| crystal | functional | remark | result |
|---|---|---|---|
| LaAl<sub>0.25</sub>Ga<sub>0.75</sub>O<sub>3</sub>/SrSn<sub>0.75</sub>Ti<sub>0.25</sub>O<sub>3</sub> on a (001) SrTiO<sub>3</sub> substrate | a dielectric-dependent hybrid+SOC | this method failed a lab check: barrier for electrons | conduction-band edge of the second layer above that of the first layer -1.007 eV |
| In<sub>0.125</sub>Al<sub>0.5625</sub>Ga<sub>0.3125</sub>As<sub>0.9375</sub>P<sub>0.0625</sub>/AlGaAs (18.75% Al) on a (001) GaAs substrate | HSE06+SOC | - | conduction-band edge of the second layer above that of the first layer -0.174 eV; valence-band edge of the first layer above that of the second layer -0.189 eV; calculated E<sub>g</sub>(first layer) 1.90 eV; calculated E<sub>g</sub>(second layer) 1.53 eV |
| HgZnS (37.5% Hg)/InGaAs (25% In) on a (110) Ge substrate | HSE06+SOC | this method failed a lab check: barrier for electrons | conduction-band edge of the second layer above that of the first layer 0.358 eV |
| SrHfO3/Sr0.5Pb0.5HfO3 on KTa0.75Nb0.25O3(001) | a dielectric-dependent hybrid+SOC | this method failed a lab check: barrier for electrons | conduction-band edge of the second layer above that of the first layer -1.26 eV |
| AlAs0.9375Sb0.0625/Al0.3125Ga0.6875As on Al0.9375Ga0.0625As(001) | HSE06+SOC | - | conduction-band edge of the second layer above that of the first layer 0.136 eV; valence-band edge of the first layer above that of the second layer -0.248 eV; calculated E<sub>g</sub>(first layer) 1.803 eV; calculated E<sub>g</sub>(second layer) 1.691 eV |
| In<sub>0.75</sub>Ga<sub>0.25</sub>As<sub>0.75</sub>P<sub>0.25</sub>/InP on a (001) InP substrate | HSE06+SOC | - | conduction-band edge of the second layer above that of the first layer 0.310 eV; valence-band edge of the first layer above that of the second layer 0.376 eV; calculated E<sub>g</sub>(first layer) 0.698 eV; calculated E<sub>g</sub>(second layer) 1.38 eV |
| MgTe/CdSeTe (56.25% Te) on a (001) CdTe substrate | HSE06+SOC | - | conduction-band edge of the second layer above that of the first layer -1.378 eV; valence-band edge of the first layer above that of the second layer -0.497 eV; calculated E<sub>g</sub>(first layer) 2.935 eV; calculated E<sub>g</sub>(second layer) 1.060 eV |
| AlGaSb (62.5% Al)/InAs on a (110) In<sub>0.25</sub>Ga<sub>0.75</sub>Sb substrate | HSE06+SOC | a layer has next to no gap | conduction-band edge of the second layer above that of the first layer -1.406 eV; valence-band edge of the first layer above that of the second layer 0.298 eV; calculated E<sub>g</sub>(first layer) 1.135 eV; calculated E<sub>g</sub>(second layer) 0.027 eV |
| YScO<sub>3</sub>/Sr<sub>0.5</sub>Pb<sub>0.5</sub>Sn<sub>0.25</sub>Ti<sub>0.75</sub>O<sub>3</sub> on a (001) SrTiO<sub>3</sub> substrate | a dielectric-dependent hybrid+SOC | this method failed a lab check: barrier for electrons | conduction-band edge of the second layer above that of the first layer -3.144 eV |
| NaSbO<sub>3</sub>/SrTiO<sub>3</sub> on a (001) SrTiO<sub>3</sub> substrate | a dielectric-dependent hybrid+SOC | this method failed a lab check: barrier for electrons | conduction-band edge of the second layer above that of the first layer 1.215 eV |
| In<sub>0.625</sub>Al<sub>0.375</sub>As<sub>0.6875</sub>Sb<sub>0.3125</sub>/GaSb on a (001) InAs substrate | HSE06+SOC | - | conduction-band edge of the second layer above that of the first layer 0.347 eV; valence-band edge of the first layer above that of the second layer -0.504 eV; calculated E<sub>g</sub>(first layer) 0.767 eV; calculated E<sub>g</sub>(second layer) 0.610 eV |
| HgMgSe (18.75% Hg)/MgSTe (43.75% Te) on a (001) GaSb substrate | HSE06+SOC | - | conduction-band edge of the second layer above that of the first layer 0.970 eV; valence-band edge of the first layer above that of the second layer -0.381 eV; calculated E<sub>g</sub>(first layer) 2.350 eV; calculated E<sub>g</sub>(second layer) 2.939 eV |
| InGaAs (87.5% In)/AlSb on a (001) AlP<sub>0.0625</sub>Sb<sub>0.9375</sub> substrate | HSE06+SOC | - | conduction-band edge of the second layer above that of the first layer 1.405 eV; valence-band edge of the first layer above that of the second layer -0.129 eV; calculated E<sub>g</sub>(first layer) 0.199 eV; calculated E<sub>g</sub>(second layer) 1.475 eV |
| InGaAs (25% In)/Al<sub>0.75</sub>Ga<sub>0.25</sub>As<sub>0.9375</sub>Sb<sub>0.0625</sub> on a (001) GaAs substrate | HSE06+SOC | - | conduction-band edge of the second layer above that of the first layer 0.448 eV; valence-band edge of the first layer above that of the second layer 0.389 eV; calculated E<sub>g</sub>(first layer) 0.950 eV; calculated E<sub>g</sub>(second layer) 1.79 eV |
| AlAs0.8125Sb0.1875/In0.5Al0.5P on GaAs(001) | HSE06+SOC | - | conduction-band edge of the second layer above that of the first layer 0.033 eV; valence-band edge of the first layer above that of the second layer 0.631 eV; calculated E<sub>g</sub>(first layer) 1.535 eV; calculated E<sub>g</sub>(second layer) 2.199 eV |
| GaAsSb (25% Sb)/In<sub>0.5</sub>Ga<sub>0.5</sub>P<sub>0.8125</sub>Sb<sub>0.1875</sub> on a (001) GaAs substrate | HSE06+SOC | - | conduction-band edge of the second layer above that of the first layer 0.0418 eV; valence-band edge of the first layer above that of the second layer 0.342 eV; calculated E<sub>g</sub>(first layer) 0.941 eV; calculated E<sub>g</sub>(second layer) 1.33 eV |
| In<sub>0.1875</sub>Al<sub>0.5</sub>Ga<sub>0.3125</sub>As/AlGaP (81.25% Al) on a (001) GaAs substrate | HSE06+SOC | - | conduction-band edge of the second layer above that of the first layer -0.497 eV; valence-band edge of the first layer above that of the second layer 0.576 eV; calculated E<sub>g</sub>(first layer) 1.775 eV; calculated E<sub>g</sub>(second layer) 1.853 eV |
| InAs/In0.75Ga0.25As0.625Sb0.375 on AlSb(001) | HSE06+SOC | - | conduction-band edge of the second layer above that of the first layer 0.165 eV; valence-band edge of the first layer above that of the second layer -0.266 eV; calculated E<sub>g</sub>(first layer) 0.175 eV; calculated E<sub>g</sub>(second layer) 0.074 eV |
| InGaAs (50% In)/Al<sub>0.6875</sub>Ga<sub>0.3125</sub>As<sub>0.5625</sub>Sb<sub>0.4375</sub> on a (001) InP substrate | HSE06+SOC | - | conduction-band edge of the second layer above that of the first layer 0.928 eV; valence-band edge of the first layer above that of the second layer -0.0535 eV; calculated E<sub>g</sub>(first layer) 0.652 eV; calculated E<sub>g</sub>(second layer) 1.53 eV |
| ZnTe/Hg<sub>0.4375</sub>Cd<sub>0.25</sub>Mg<sub>0.3125</sub>Se on a (001) ZnTe substrate | HSE06+SOC | - | conduction-band edge of the second layer above that of the first layer -1.525 eV; valence-band edge of the first layer above that of the second layer 0.669 eV; calculated E<sub>g</sub>(first layer) 1.989 eV; calculated E<sub>g</sub>(second layer) 1.133 eV |
| InAlAs (93.75% In)/InAlSb (12.5% In) on a (001) InAs substrate | HSE06+SOC | - | conduction-band edge of the second layer above that of the first layer 1.279 eV; valence-band edge of the first layer above that of the second layer -0.358 eV; calculated E<sub>g</sub>(first layer) 0.394 eV; calculated E<sub>g</sub>(second layer) 1.315 eV |
| SrZr<sub>0.5</sub>Ti<sub>0.5</sub>O<sub>3</sub>/PbSnO<sub>3</sub> on a (001) PbSnO<sub>3</sub> substrate | a dielectric-dependent hybrid+SOC | this method failed a lab check: barrier for electrons | conduction-band edge of the second layer above that of the first layer -0.705 eV |
| BaHf<sub>0.5</sub>Ge<sub>0.5</sub>O<sub>3</sub>/KNbO<sub>3</sub> on a (001) KNbO<sub>3</sub> substrate | a dielectric-dependent hybrid+SOC | this method failed a lab check: barrier for electrons | conduction-band edge of the second layer above that of the first layer -3.302 eV |
| β-In0.25Ga1.75O3/β-Al1.5Ga0.5O3 on β-Al0.5Ga1.5O3(010) | a dielectric-dependent hybrid+SOC | - | conduction-band edge of the second layer above that of the first layer 1.77 eV; calculated E<sub>g</sub>(first layer) 4.89 eV; calculated E<sub>g</sub>(second layer) 6.78 eV |
| AlAsSb (43.75% Sb)/AlAsSb (81.25% Sb) on a (001) InAs substrate | HSE06+SOC | - | conduction-band edge of the second layer above that of the first layer 0.291 eV; valence-band edge of the first layer above that of the second layer -0.110 eV; calculated E<sub>g</sub>(first layer) 1.291 eV; calculated E<sub>g</sub>(second layer) 1.472 eV |
| AlGaP (87.5% Al)/InGaP (56.25% In) on a (001) GaAs substrate | HSE06+SOC | - | conduction-band edge of the second layer above that of the first layer 0.341 eV; valence-band edge of the first layer above that of the second layer -0.366 eV; calculated E<sub>g</sub>(first layer) 1.860 eV; calculated E<sub>g</sub>(second layer) 1.835 eV |
| AlAsP (43.75% P)/AlP on a (001) AlAs<sub>0.5625</sub>P<sub>0.4375</sub> substrate | HSE06+SOC | - | conduction-band edge of the second layer above that of the first layer -0.249 eV; valence-band edge of the first layer above that of the second layer 0.239 eV; calculated E<sub>g</sub>(first layer) 2.038 eV; calculated E<sub>g</sub>(second layer) 2.027 eV |
| InGaAs (68.75% In)/InGaAs (50% In) on a (001) AlAs<sub>0.5625</sub>Sb<sub>0.4375</sub> substrate | HSE06+SOC | - | conduction-band edge of the second layer above that of the first layer 0.124 eV; valence-band edge of the first layer above that of the second layer 0.052 eV; calculated E<sub>g</sub>(first layer) 0.478 eV; calculated E<sub>g</sub>(second layer) 0.654 eV |
| InAlAs (37.5% In)/GaAsSb (68.75% Sb) on a (001) InP substrate | HSE06+SOC | - | conduction-band edge of the second layer above that of the first layer -0.072 eV; valence-band edge of the first layer above that of the second layer -0.887 eV; calculated E<sub>g</sub>(first layer) 1.611 eV; calculated E<sub>g</sub>(second layer) 0.652 eV |
| SiGe (46.875% Ge)/SiGe (59.375% Ge) on a (001) Ge substrate | HSE06+SOC | - | conduction-band edge of the second layer above that of the first layer 0.129 eV; valence-band edge of the first layer above that of the second layer -0.065 eV; calculated E<sub>g</sub>(first layer) 0.646 eV; calculated E<sub>g</sub>(second layer) 0.710 eV |
| In<sub>0.1875</sub>Al<sub>0.0625</sub>Ga<sub>0.75</sub>As/AlGaAs (12.5% Al) on a (001) GaAs substrate | HSE06+SOC | - | conduction-band edge of the second layer above that of the first layer 0.202 eV; valence-band edge of the first layer above that of the second layer 0.115 eV; calculated E<sub>g</sub>(first layer) 1.12 eV; calculated E<sub>g</sub>(second layer) 1.44 eV |
| β-In0.5Ga1.5O3/β-Al0.75In0.25GaO3 on β-In0.25Ga1.75O3(001) | a dielectric-dependent hybrid+SOC | - | conduction-band edge of the second layer above that of the first layer 0.653 eV; calculated E<sub>g</sub>(first layer) 4.56 eV; calculated E<sub>g</sub>(second layer) 5.30 eV |